According to DFT (r2SCAN), SrIr2Al2 in P4/nmm (remark: metallic, and in good metals electrons carry most of the heat) has a bulk-to-shear modulus ratio of 2.56, a longitudinal wave speed c_L of 4.43 km s⁻¹, a shear sound velocity of 2.25 km s⁻¹, a mean sound speed of 2.52 km s⁻¹, a T_D of 281 K and a minimal lattice thermal conductivity (k_min) of 0.70 W/m-K.
According to r²SCAN+rVV10, alpha-ZnC2O4·2H2O has a bulk-to-shear modulus ratio of 2.10, a longitudinal wave speed c_L of 4.65 km s⁻¹, a shear sound velocity of 2.51 km s⁻¹, a mean sound speed of 2.80 km s⁻¹, a T_D of 403 K and a minimal lattice thermal conductivity (k_min) of 1.3 W/m-K.
At the DFT (r2SCAN) level, Pd6GaGe in I-42m (remark: metallic, and in good metals electrons carry most of the heat) shows a bulk-to-shear modulus ratio of 3.43, a longitudinal wave speed c_L of 4.61 km s⁻¹, a shear sound velocity of 2.11 km s⁻¹, a mean sound speed of 2.38 km s⁻¹, a T_D of 289 K and a minimal lattice thermal conductivity (k_min) of 0.82 W/m-K.
According to DFT (r2SCAN), HfNi3Ga2 in P63/mmc (remark: metallic, and in good metals electrons carry most of the heat) has a bulk-to-shear modulus ratio of 2.41, a longitudinal wave speed c_L of 5.14 km s⁻¹, a shear sound velocity of 2.66 km s⁻¹, a mean sound speed of 2.98 km s⁻¹, a T_D of 373 K and a minimal lattice thermal conductivity (k_min) of 1.0 W/m-K.
According to r²SCAN+U, PbCoHBP2O9 in P-1 has a bulk-to-shear modulus ratio of 1.86, a longitudinal wave speed c_L of 5.03 km s⁻¹, a shear sound velocity of 2.81 km s⁻¹, a mean sound speed of 3.13 km s⁻¹, a T_D of 415 K and a minimal lattice thermal conductivity (k_min) of 1.2 W/m-K.
According to r²SCAN+rVV10, SrAlSb in Pnma (remark: metallic, and in good metals electrons carry most of the heat) has a bulk-to-shear modulus ratio of 1.74, a longitudinal wave speed c_L of 4.13 km s⁻¹, a shear sound velocity of 2.35 km s⁻¹, a mean sound speed of 2.61 km s⁻¹, a T_D of 250 K and a minimal lattice thermal conductivity (k_min) of 0.51 W/m-K.
According to r²SCAN+rVV10, C15H8ClNO2 in P-1 has a bulk-to-shear modulus ratio of 2.19, a longitudinal wave speed c_L of 3.57 km s⁻¹, a shear sound velocity of 1.90 km s⁻¹, a mean sound speed of 2.13 km s⁻¹, a T_D of 294 K and a minimal lattice thermal conductivity (k_min) of 0.88 W/m-K.
According to DFT (r2SCAN), RbCr5S8 in C2/m has a bulk-to-shear modulus ratio of 1.62, a longitudinal wave speed c_L of 5.54 km s⁻¹, a shear sound velocity of 3.22 km s⁻¹, a mean sound speed of 3.57 km s⁻¹, a T_D of 399 K and a minimal lattice thermal conductivity (k_min) of 0.94 W/m-K.
According to DFT (r2SCAN), Cs4NaHg3F12 in Im-3m (remark: metallic, and in good metals electrons carry most of the heat) has a bulk-to-shear modulus ratio of 2.59, a longitudinal wave speed c_L of 3.36 km s⁻¹, a shear sound velocity of 1.69 km s⁻¹, a mean sound speed of 1.90 km s⁻¹, a T_D of 213 K and a minimal lattice thermal conductivity (k_min) of 0.53 W/m-K.
According to DFT (r2SCAN), Sr2AgZn7 in P-4m2 (remark: metallic, and in good metals electrons carry most of the heat) has a bulk-to-shear modulus ratio of 3.50, a longitudinal wave speed c_L of 3.58 km s⁻¹, a shear sound velocity of 1.63 km s⁻¹, a mean sound speed of 1.84 km s⁻¹, a T_D of 200 K and a minimal lattice thermal conductivity (k_min) of 0.51 W/m-K.
At the DFT (r2SCAN) level, Ta4BP in P4/mcc (remark: metallic, and in good metals electrons carry most of the heat) shows a bulk-to-shear modulus ratio of 1.75, a longitudinal wave speed c_L of 5.46 km s⁻¹, a shear sound velocity of 3.11 km s⁻¹, a mean sound speed of 3.46 km s⁻¹, a T_D of 422 K and a minimal lattice thermal conductivity (k_min) of 1.1 W/m-K.
At the DFT (r2SCAN) level, Y3Mg2Ir3Zn in Amm2 (remark: metallic, and in good metals electrons carry most of the heat) shows a bulk-to-shear modulus ratio of 2.54, a longitudinal wave speed c_L of 4.26 km s⁻¹, a shear sound velocity of 2.16 km s⁻¹, a mean sound speed of 2.43 km s⁻¹, a T_D of 267 K and a minimal lattice thermal conductivity (k_min) of 0.65 W/m-K.
At the DFT (r2SCAN) level, ordered Au3In0.5Ga0.5 in P4/mmm (remark: metallic, and in good metals electrons carry most of the heat) shows a bulk-to-shear modulus ratio of 15.7, a longitudinal wave speed c_L of 2.98 km s⁻¹, a shear sound velocity of 0.72 km s⁻¹, a mean sound speed of 0.82 km s⁻¹, a T_D of 94 K and a minimal lattice thermal conductivity (k_min) of 0.36 W/m-K.
At the DFT (r2SCAN) level, CaPt4Ge2 in P42/mnm (remark: metallic, and in good metals electrons carry most of the heat) shows a bulk-to-shear modulus ratio of 3.72, a longitudinal wave speed c_L of 4.14 km s⁻¹, a shear sound velocity of 1.84 km s⁻¹, a mean sound speed of 2.08 km s⁻¹, a T_D of 239 K and a minimal lattice thermal conductivity (k_min) of 0.65 W/m-K.
At the DFT (r2SCAN) level, Sc4MgPd3 in P4/mmm (remark: metallic, and in good metals electrons carry most of the heat) shows a bulk-to-shear modulus ratio of 2.73, a longitudinal wave speed c_L of 4.98 km s⁻¹, a shear sound velocity of 2.47 km s⁻¹, a mean sound speed of 2.77 km s⁻¹, a T_D of 310 K and a minimal lattice thermal conductivity (k_min) of 0.78 W/m-K.
At the r²SCAN+rVV10 level, CuC4N2H4Cl2 in C2/m shows a bulk-to-shear modulus ratio of 1.89, a longitudinal wave speed c_L of 4.45 km s⁻¹, a shear sound velocity of 2.48 km s⁻¹, a mean sound speed of 2.76 km s⁻¹, a T_D of 367 K and a minimal lattice thermal conductivity (k_min) of 1.0 W/m-K.
At the r²SCAN+rVV10 level, C4H22Cl3NdO10 in P-1 shows a bulk-to-shear modulus ratio of 2.50, a longitudinal wave speed c_L of 4.47 km s⁻¹, a shear sound velocity of 2.28 km s⁻¹, a mean sound speed of 2.56 km s⁻¹, a T_D of 363 K and a minimal lattice thermal conductivity (k_min) of 1.1 W/m-K.
At the DFT (r2SCAN) level, alpha-CuAlCl4 shows a bulk-to-shear modulus ratio of 1.89, a longitudinal wave speed c_L of 3.12 km s⁻¹, a shear sound velocity of 1.74 km s⁻¹, a mean sound speed of 1.93 km s⁻¹, a T_D of 198 K and a minimal lattice thermal conductivity (k_min) of 0.43 W/m-K.
According to r²SCAN+rVV10, C2H7O8P2Yb in P-1 has a bulk-to-shear modulus ratio of 1.85, a longitudinal wave speed c_L of 4.39 km s⁻¹, a shear sound velocity of 2.46 km s⁻¹, a mean sound speed of 2.74 km s⁻¹, a T_D of 379 K and a minimal lattice thermal conductivity (k_min) of 1.1 W/m-K.
At the DFT (r2SCAN) level, ordered YAs0.5P0.5 in R-3m (remark: metallic, and in good metals electrons carry most of the heat) shows a bulk-to-shear modulus ratio of 1.41, a longitudinal wave speed c_L of 5.80 km s⁻¹, a shear sound velocity of 3.50 km s⁻¹, a mean sound speed of 3.87 km s⁻¹, a T_D of 400 K and a minimal lattice thermal conductivity (k_min) of 0.86 W/m-K.
At the DFT (r2SCAN) level, ErFeB4 in Pbam (remark: metallic, and in good metals electrons carry most of the heat) shows a bulk-to-shear modulus ratio of 1.05, a longitudinal wave speed c_L of 7.71 km s⁻¹, a shear sound velocity of 5.00 km s⁻¹, a mean sound speed of 5.48 km s⁻¹, a T_D of 775 K and a minimal lattice thermal conductivity (k_min) of 2.2 W/m-K.
At the r²SCAN+rVV10 level, CaGa2Sb2 in P63/mmc (remark: metallic, and in good metals electrons carry most of the heat) shows a bulk-to-shear modulus ratio of 1.56, a longitudinal wave speed c_L of 4.28 km s⁻¹, a shear sound velocity of 2.52 km s⁻¹, a mean sound speed of 2.79 km s⁻¹, a T_D of 275 K and a minimal lattice thermal conductivity (k_min) of 0.57 W/m-K.
At the DFT (r2SCAN) level, MgAg4Ga3 in C2/m (remark: metallic, and in good metals electrons carry most of the heat) shows a bulk-to-shear modulus ratio of 3.97, a longitudinal wave speed c_L of 3.68 km s⁻¹, a shear sound velocity of 1.60 km s⁻¹, a mean sound speed of 1.80 km s⁻¹, a T_D of 208 K and a minimal lattice thermal conductivity (k_min) of 0.57 W/m-K.
At the r²SCAN+rVV10 level, SrSc2Te4 in Pnma shows a bulk-to-shear modulus ratio of 1.87, a longitudinal wave speed c_L of 3.99 km s⁻¹, a shear sound velocity of 2.23 km s⁻¹, a mean sound speed of 2.48 km s⁻¹, a T_D of 236 K and a minimal lattice thermal conductivity (k_min) of 0.48 W/m-K.
At the r²SCAN+U level, Sr3NiRh2O9 in P-3m1 (remark: metallic, and in good metals electrons carry most of the heat) shows a bulk-to-shear modulus ratio of 2.15, a longitudinal wave speed c_L of 6.51 km s⁻¹, a shear sound velocity of 3.49 km s⁻¹, a mean sound speed of 3.89 km s⁻¹, a T_D of 505 K and a minimal lattice thermal conductivity (k_min) of 1.4 W/m-K.
According to DFT (r2SCAN), ScAu6Si2 in P4/mmm (remark: metallic, and in good metals electrons carry most of the heat) has a bulk-to-shear modulus ratio of 6.71, a longitudinal wave speed c_L of 3.48 km s⁻¹, a shear sound velocity of 1.23 km s⁻¹, a mean sound speed of 1.39 km s⁻¹, a T_D of 160 K and a minimal lattice thermal conductivity (k_min) of 0.49 W/m-K.
At the r²SCAN+U level, CaVMoO6 in Cc shows a bulk-to-shear modulus ratio of 2.12, a longitudinal wave speed c_L of 6.39 km s⁻¹, a shear sound velocity of 3.44 km s⁻¹, a mean sound speed of 3.84 km s⁻¹, a T_D of 492 K and a minimal lattice thermal conductivity (k_min) of 1.4 W/m-K.
According to DFT (r2SCAN), NbV4Ir5 in P4/mmm (remark: metallic, and in good metals electrons carry most of the heat) has a bulk-to-shear modulus ratio of 2.08, a longitudinal wave speed c_L of 5.53 km s⁻¹, a shear sound velocity of 2.99 km s⁻¹, a mean sound speed of 3.34 km s⁻¹, a T_D of 411 K and a minimal lattice thermal conductivity (k_min) of 1.1 W/m-K.
According to DFT (r2SCAN), Mn2HfS4 in P4122 has a bulk-to-shear modulus ratio of 2.60, a longitudinal wave speed c_L of 4.77 km s⁻¹, a shear sound velocity of 2.41 km s⁻¹, a mean sound speed of 2.70 km s⁻¹, a T_D of 292 K and a minimal lattice thermal conductivity (k_min) of 0.71 W/m-K.
According to DFT (r2SCAN), Sr2AgAu in P21/m (remark: metallic, and in good metals electrons carry most of the heat) has a bulk-to-shear modulus ratio of 2.15, a longitudinal wave speed c_L of 2.99 km s⁻¹, a shear sound velocity of 1.60 km s⁻¹, a mean sound speed of 1.79 km s⁻¹, a T_D of 171 K and a minimal lattice thermal conductivity (k_min) of 0.35 W/m-K.
According to DFT (r2SCAN), Ca3Si2As4 in C2/c has a bulk-to-shear modulus ratio of 1.42, a longitudinal wave speed c_L of 5.24 km s⁻¹, a shear sound velocity of 3.15 km s⁻¹, a mean sound speed of 3.49 km s⁻¹, a T_D of 360 K and a minimal lattice thermal conductivity (k_min) of 0.77 W/m-K.
At the r²SCAN+rVV10 level, ScSe3 in Cmcm (remark: metallic, and in good metals electrons carry most of the heat) shows a bulk-to-shear modulus ratio of 1.92, a longitudinal wave speed c_L of 4.28 km s⁻¹, a shear sound velocity of 2.37 km s⁻¹, a mean sound speed of 2.64 km s⁻¹, a T_D of 285 K and a minimal lattice thermal conductivity (k_min) of 0.66 W/m-K.